- LaCu₂O₄ (I4₁/a): MACE-MPA-0 (machine-learned potential) volume of the conventional unit cell 344.3 Å³, number of atoms in the cell 28, volume per atom 12.30 Å³